Calculated properties

Within HSE06, F1 Hf1 N1 in Pmmn, orthorhombic is found to have a calculated VBM–CBM gap of 3.46 eV.

Within r2SCAN+rVV10, hafnium disulfide in Pca2₁, orthorhombic is found to have a magnetic moment of 0.00 μB per atom.

Ga2GeO5 in C2/m (compare: mixture) was studied in PBEsol against the same mixture, where its PBEsol decomposition energy ΔE_decomp (compound minus competing-phase mixture) equals 18 meV atom⁻¹.

Within r2SCAN+rVV10, Rb1 S2 Y1 in P3̄m1, trigonal is found to have an E_form of -2.14 eV per atom.

As2 Eu1 Ru2 in I4/mmm, tetragonal was studied in r2SCAN, where its shear modulus equals 50 GPa.

FeBe in P4/mmm was studied in PBE, where its cell volume per atom equals 9.2 Å^3/atom.

Within PBE, aluminum arsenide (+1.5% (110) biaxial strain, out-of-plane dimension fixed) is found to have a lowest zone-centre optic mode frequency (negative when imaginary) of 331.6 cm^-1.

RbCdZrF7 in Cmcm was studied in PBE0, where its calculated VBM–CBM gap equals 8.23 eV.

Within PET-MAD-S 1.6 (machine-learned potential), C1 N1 Nb4 Si2 in P3̄m1, trigonal is found to have a cell volume per atom of 13.8 Å^3/atom.

Al1 C1 Ni2 Ta3 in Fd3̄m, cubic was studied in r2SCAN, where its ρ equals 12.37 g/cm³, its E_compound − E_competing phases equals 25 meV atom⁻¹, its E_coh equals 6.89 eV per atom and its N(EF) equals 0.49 per eV per atom.

NbFe in Pm-3m was studied in r2SCAN, where its E_form equals 0.06 eV per atom.

Within r2SCAN, P2 Ru1 V1 in P3̄m1, trigonal (spin-unpolarized) is found to have a ρ of 6.49 g/cm³, an E_coh of 5.06 eV per atom and a N(EF) of 0.84 per eV per atom.

Within r2SCAN+rVV10, Ag1 Ga1 Te3 Zn1 in C222₁, orthorhombic is found to have a calculated VBM–CBM gap of 0.98 eV.

Within r2SCAN+rVV10, LiH2PO4·H2O in P1 is found to have a ρ of 2.10 g/cm³, an E_compound − E_competing phases of 35 meV atom⁻¹ and an E_coh of 4.31 eV per atom.

Within r2SCAN, SrMnTeO6 in P312 is found to have a maximum local moment m_max of 2.50 μB, a magnetisation μ0M of 0.00 T and an energy gain of the FM state over the most stable alternative spin configuration of -3 meV per magnetic atom.

Within LDA, Ga_P⁰ (next to 2 Al, 1 Ga and 1 In) in ordered In₀.₄Ga₀.₄Al₀.₂P in Cm, monoclinic (supercell size: 30 atoms) is found to have a largest atomic spin magnetic moment of 0.000 μB.

Within HSE06, Cs2 H6 In1 Y1 in Fm3̄m, cubic is found to have a calculated direct gap Eg^dir of 2.09 eV, a ρ of 3.61 g/cm³ and an E_compound − E_competing phases of 252 meV atom⁻¹.

Within r2SCAN, L21 Ru₂FeSi is found to have a cell volume per atom of 12.7 Å^3/atom.

Sc2InN3 in I4/mmm (+1.5% biaxial strain in the (001) plane) was studied in LDA (remark: doubtful), where its mh* (harmonic average over directions) equals 0.388 m_0.

Cu1 La1 Si3 in I4mm, tetragonal was studied in r2SCAN, where its calculated VBM–CBM gap equals 0.00 eV.

Within r2SCAN, Hf3TiN4 in P4/mmm is found to have an electronic density of states near the Fermi level (within about 0.2 eV) of 0.339 states/eV per atom.

Within r2SCAN+rVV10, IrSeBr in Pmn21 is found to have a magnetic moment of 0.00 μB per atom.

Within r2SCAN, LiAlS2 in Pna21 is found to have a ρ of 2.05 g/cm³, an E_compound − E_competing phases of -89 meV atom⁻¹ and an E_coh of 4.24 eV per atom.

Within PBEsol, K2MgPd2 in P4/nmm is found to have a magnetic moment of 0.00 μB per atom.